compound, symmetry, system, method, result
CaF₆Sn₂, P1̄, "lanthanum substituting for calcium (LaCa), under the most favorable growth conditions for the defect", r²SCAN+rVV10 with HSE06 band edges, formation energy E_f of the defect with charge +1 for a Fermi level at the top of the valence band -1.65 eV; formation energy E_f of the defect with charge 0 for a Fermi level at the top of the valence band 1.61 eV; formation energy E_f of the defect with charge -1 for a Fermi level at the top of the valence band 5.61 eV
C₂GeZr₄, Cmcm, -, r2SCAN, C_abs/V of a small sphere in water (400–700 nm) 13 μm²/μm³; C_abs/V of a small sphere in water (700–1350 nm) 6.7 μm²/μm³
CuS₈Ti₄, F4̄3m, -, r2SCAN, calculated energy gap 0.0 eV
Ba2UAs3, C2/m, (131) surface, r2SCAN, surface energy per unit area 0.5 J/m2